Computed values

When Au₄ZnIn₂Sn₃ (P3m1, No. 156) is calculated with r2SCAN, the M_tot per f.u. is 0.00 μ_B.